Simulation summary

Q: What does hybrid DFT (HSE06) give for Mg₅Pb₂Se₇ in R3̄m, no. 166?
A: The calculated electronic band gap is 1.7 eV.

Q: What does r2SCAN+rVV10 give for Na3Bi4Sb in P4/mmm?
A: The calculated electronic band gap is 0.0 eV.